First-principles data

With r2SCAN, we obtain for KMg2Fe3S7 (space group R3m) a conventional cell volume (hexagonal axes) of 879.5 Å³ and a number of formula units Z of 3. Calculations on Hf2Ti2ZrN5 (space group R3m, #160) with PBEsol yield a conventional cell volume (hexagonal axes, 30 atoms) of 319.1 Å³.